Computed values

Task: estimate the r2SCAN result for LaO$_6$Pb$_2$Ta (space group C2/m, No. 12).
Answer: cell volume 311.2 Å³, number of atoms in the cell 20 and volume per atom 15.56 Å³

Q: What does PBEsol give for PdTa$_4$ (space group Fmmm, No. 69)?
A: The volume of the unit cell is 339.5 Å³ and the number of formula units Z is 4.

Task: estimate the PET-OMat-S (machine-learned potential) result for ScPtBi (space group F-43m).
Answer: unit cell volume (12 atoms) 278.5 Å³ and volume per atom 23.20 Å³

Task: estimate the PBE result for Fe3Ni5Zn2 (space group P4/mmm).
Answer: volume of the unit cell (10 atoms) 116.3 Å³

Task: estimate the PBEsol result for LaSO (space group Cmce).
Answer: cell volume (Z = 8) 452.3 Å³ and volume per atom 18.85 Å³

Task: estimate the MACE-MPA-0 (machine-learned potential) result for BiSbSc$_2$ (space group Pbcm, No. 57).
Answer: volume of the unit cell (16 atoms) 431.4 Å³

Task: estimate the GFN1-xTB (tight binding) result for Si$_2$Sn (space group I4/mmm, No. 139).
Answer: volume of the unit cell 100.4 Å³, number of atoms in the cell 6 and volume per atom 16.74 Å³

Q: What does r2SCAN give for Ge$_2$InLa$_2$ (space group P4/mbm, No. 127)?
A: The conventional cell volume is 265.6 Å³, the number of formula units Z is 2 and the volume per atom is 26.56 Å³.

Task: estimate the PBEsol result for Mo$_4$Ti (space group C2/m, No. 12).
Answer: cell volume V 153.0 Å³, number of formula units Z 2 and volume per atom 15.30 Å³

Q: What does PET-MAD-S 1.6 (machine-learned potential) give for Cu$_2$O$_4$Pd (space group I4$_1$/a, No. 88)?
A: The conventional cell volume (28 atoms) is 288.5 Å³.

Task: estimate the r2SCAN result for Cd4SeS3 (space group I4/mmm).
Answer: unit cell volume 335.4 Å³, number of formula units Z 2 and volume per atom 20.96 Å³

Q: What does HSE06 give for BLiO$_2$ (space group Ima2, No. 46)?
A: The unit cell volume is 123.5 Å³ and the number of atoms in the cell is 16.

Task: estimate the PET-OMat-S (machine-learned potential) result for CrSi$_2$ (space group I4/mmm, No. 139).
Answer: unit cell volume 71.79 Å³ and number of formula units Z 2

Task: estimate the r2SCAN result for Al$_3$Hf$_2$Ru (space group P6$_3$/mmc, No. 194).
Answer: unit-cell volume 200.2 Å³ and number of formula units Z 2

Task: estimate the PBEsol result for H$_6$LuNaRu (space group F$\bar{4}$3m, No. 216).
Answer: unit cell volume (Z = 4) 320.1 Å³ and volume per atom 8.890 Å³

Task: estimate the r2SCAN result for α-CdSO4 (space group Pmn21).
Answer: unit cell volume 146.9 Å³ and number of atoms in the cell 12

Q: What does r2SCAN+U give for O$_4$Sr$_2$V (space group P2$_1$/c, No. 14)?
A: The conventional cell volume (Z = 4) is 424.2 Å³ and the volume per atom is 15.15 Å³.

Task: estimate the LDA result for GeSi$_4$ (space group C2/m, No. 12).
Answer: cell volume 406.3 Å³ and number of formula units Z 4

Q: What does PBE give for 1T-PtTe$_2$?
A: The volume of the conventional unit cell (3 atoms) is 76.97 Å³ and the volume per atom is 25.66 Å³.

Q: What does rev-vdW-DF2 give for B$_3$GaN$_2$P$_2$ (space group Cm, No. 8)?
A: The cell volume V (Z = 2) is 164.8 Å³ and the volume per atom is 10.30 Å³.

Task: estimate the r2SCAN result for tetragonal HfO$_2$.
Answer: unit cell volume 66.56 Å³ and number of atoms in the cell 6

Task: estimate the r2SCAN result for InSn (space group P21/m).
Answer: unit cell volume 108.7 Å³ and number of formula units Z 2

Task: estimate the r2SCAN result for B$_2$Cu$_2$S$_2$SeTe (space group C2, No. 5).
Answer: cell volume 263.9 Å³, number of formula units Z 2 and volume per atom 16.49 Å³

Q: What does r2SCAN give for BiHf$_4$O$_{16}$Zr$_3$ (space group P1, No. 1)?
A: The cell volume V (48 atoms) is 553.9 Å³.